Simulation summary

- C13H10O3 in P-1: r2SCAN+rVV10 ΔE(VB1–VB2) 0.02 eV